Calculations on cubic Na3PSe4 (I-43m) with r²SCAN+rVV10 yield a calculated density of 3.64 g/cm^3, an energy above the convex hull of competing phases of -24 meV per atom and a cohesive energy of 3.12 eV per atom.
Calculations on Fe2SeS3 (Pm) with r²SCAN yield a calculated density of 5.58 g/cm^3, an energy above the convex hull of competing phases of 25 meV per atom and a cohesive energy of 3.89 eV per atom.
With r²SCAN, we obtain for hexagonal BaAgP (P6_3/mmc) a calculated density of 5.84 g/cm^3, an energy above the convex hull of competing phases of -64 meV per atom and a cohesive energy of 3.65 eV per atom.
With r²SCAN, we obtain for tetragonal B2CN (P-4m2) a calculated density of 3.15 g/cm^3 and a N(EF) of 0.14 per eV per atom.
With r²SCAN, we obtain for hexagonal Rb2HfGe3O9 (P6_3/m) a calculated density of 4.96 g/cm^3, an energy above the convex hull of competing phases of -42 meV per atom and a cohesive energy of 5.34 eV per atom.
Calculations on orthorhombic Cs2ZnSiO4 (Cmc2_1) with r²SCAN yield a calculated density of 4.75 g/cm^3, an energy above the convex hull of competing phases of -24 meV per atom and a cohesive energy of 4.66 eV per atom.
With r²SCAN, we obtain for rhombohedral Fe6ZnInN2 (R-3m) a calculated density of 7.76 g/cm^3, an energy above the convex hull of competing phases of 61 meV per atom, a cohesive energy of 4.16 eV per atom and a N(EF) of 0.68 per eV per atom.
Calculations on orthorhombic Ca2BiO2(AsO4) (Cmc2_1) with PBE yield a calculated density of 5.00 g/cm^3 and a cohesive energy of 4.92 eV per atom.
With r²SCAN, we obtain for tetragonal Mo2CoB2 (P4/mbm) a calculated density of 8.78 g/cm^3, an energy above the convex hull of competing phases of 78 meV per atom, a cohesive energy of 6.06 eV per atom and a N(EF) of 0.55 per eV per atom.
With r²SCAN, we obtain for orthorhombic SmAcAl (Pnma) a calculated density of 6.99 g/cm^3, an energy above the convex hull of competing phases of 82 meV per atom and a N(EF) of 0.92 per eV per atom.
With PBEsol, we obtain for Ni2Cu2Al (I4/mmm) a calculated density of 8.00 g/cm^3 and a N(EF) of 0.36 per eV per atom.
Calculations on CsTa(BO3)2 (R-3m) with r²SCAN yield a calculated density of 3.86 g/cm^3 and a cohesive energy of 6.44 eV per atom.
With r²SCAN, we obtain for B2 HfPd a calculated density of 13.06 g/cm^3, an energy above the convex hull of competing phases of 87 meV per atom, a cohesive energy of 5.83 eV per atom and a N(EF) of 0.83 per eV per atom.
Calculations on orthorhombic CrPO4 (Cmmm) with r²SCAN+U yield a calculated density of 4.76 g/cm^3 and an energy above the convex hull of competing phases of 290 meV per atom.
With r²SCAN, we obtain for cubic PdGaSb (F-43m) a calculated density of 8.07 g/cm^3, an energy above the convex hull of competing phases of 117 meV per atom, a cohesive energy of 3.50 eV per atom and a N(EF) of 0.32 per eV per atom.
Calculations on monoclinic SrGeSeS (P2_1/c) with r²SCAN+rVV10 yield a calculated density of 4.41 g/cm^3, an energy above the convex hull of competing phases of 43 meV per atom and a cohesive energy of 4.30 eV per atom.